First-principles data

r2SCAN+rVV10 shifted to the HSE06 gap predicts that triclinic C11H16Cl2HgN4 (P-1, triclinic) has a photon energy at which the direct absorption coefficient reaches 1 μm⁻¹ of 4.83 eV, a theoretical absorption onset relative to the band gap of 0.08 eV, a photon energy at which the direct absorption coefficient reaches 10 μm⁻¹ of 5.46 eV, an α_dir(589 nm) of 0.00 per μm and a theoretical maximum power conversion efficiency of a 0.5 μm thick solar cell from direct absorption of 0.0 %.